Calculated properties

ordered Cd0.6Zn0.4Te (space group I-4m2) was studied in PET-MAD-S 1.6 (machine-learned potential), where its volume of the unit cell equals 647.7 Å³, its number of atoms in the cell equals 20 and its volume per atom equals 32.39 Å³.
Within hybrid DFT (HSE06), Li3 Na1 Se2 (space group P-4m2) is found to have a unit cell volume of 120.2 Å³, a number of formula units Z of 1 and a volume per atom of 20.03 Å³.
Ba3 O5 Ti1 (space group I4/mcm) was studied in hybrid DFT (HSE06), where its unit-cell volume equals 635.4 Å³ and its number of formula units Z equals 4.
C4 Nb1 Ta1 W2 (space group Pmmm) was studied in r²SCAN+SOC, where its volume of the conventional unit cell equals 86.05 Å³ and its number of formula units Z equals 1.